Computed values

Ag2HgGeTeS3 (space group Cm, #8) by DFT-r2SCAN => volume of the conventional unit cell 399.5 Å³, number of atoms in the cell 16, volume per atom 24.97 Å³
GaAl4P5 (space group Imm2, #44) by GFN1-xTB (tight binding) => volume of the unit cell 432.4 Å³, number of atoms in the cell 20
IrSbP (space group P21/c) by DFT-PBEsol => unit cell volume (12 atoms) 220.5 Å³, volume per atom 18.38 Å³
Ta2PTe2 (space group R-3m, #166) by r2SCAN+rVV10 => unit cell volume (hexagonal axes) 346.5 Å³, number of atoms in the cell 15, volume per atom 23.10 Å³
NaYCu2O4 (space group I4/mmm) by r2SCAN+U => unit cell volume 178.2 Å³, number of formula units Z 2
HfZrTiN2 (space group R3m, #160) by MS0 => unit cell volume (hexagonal axes) 197.3 Å³, number of formula units Z 3
PbZnS2 (space group I-42d) by DFT-PBEsol => unit cell volume (Z = 4) 360.1 Å³, volume per atom 22.51 Å³
Hf7Ti5Sb4As2 (space group P-4m2, #115) by DFT-r2SCAN => unit cell volume (Z = 1) 349.6 Å³
CsBF4 (space group P4/nbm, #125) by r2SCAN0 => cell volume 211.6 Å³, number of formula units Z 2, volume per atom 17.63 Å³
ZrCuZn2 (space group F-43m, #216) by DFT-PBEsol => cell volume V (16 atoms) 238.6 Å³
Ni5Si3 (space group Amm2, #38) by DFT-r2SCAN => cell volume V 187.2 Å³, number of atoms in the cell 16
GaGeSbO6 (space group P42nm, #102) by r2SCAN+U => cell volume 184.3 Å³, number of formula units Z 2
SnNi3 (space group I4/mmm, #139) by DFT-HSE06 => unit cell volume 200.5 Å³, number of atoms in the cell 16
EuO(OH) (space group R-3m, #166) by DFT-r2SCAN => unit cell volume (hexagonal axes, 24 atoms) 297.1 Å³, volume per atom 12.38 Å³
GeV3OS4 (space group P-1) by r2SCAN+rVV10 => unit-cell volume (54 atoms) 963.9 Å³
Ba2Al2O5 (space group I-42m, #121) by DFT-PBEsol => unit cell volume (Z = 2) 250.8 Å³
Cu2SSe (space group P3m1, #156) by PET-OMat-S (machine-learned potential) => unit cell volume 222.9 Å³, number of formula units Z 3, volume per atom 18.58 Å³
Sr4BeCdP2As2 (space group Pm, #6) by DFT-HSE06 => volume of the unit cell (10 atoms) 280.7 Å³
Co4NiAl3 (space group P4mm) by PET-OMat-S (machine-learned potential) => unit-cell volume 95.71 Å³, number of formula units Z 1
GeSSe (space group P3m1) by PET-MAD-S 1.6+D3(BJ) (machine-learned potential) => cell volume V (3 atoms) 63.41 Å³
La(CN2)F (space group P21/m, #11) by r2SCAN+rVV10 => conventional cell volume 132.8 Å³, number of atoms in the cell 10
Tl2Cd3Se4 (space group P42/nnm, #134) by r2SCAN+rVV10 => unit cell volume 506.3 Å³, number of atoms in the cell 18, volume per atom 28.13 Å³
Ra2ZnTeO6 (space group Fm-3m) by DFT-HSE06 => cell volume V (Z = 4) 564.8 Å³
Mo2Ir3Si4 (space group Imm2, #44) by DFT-r2SCAN => unit cell volume 290.5 Å³, number of atoms in the cell 18, volume per atom 16.14 Å³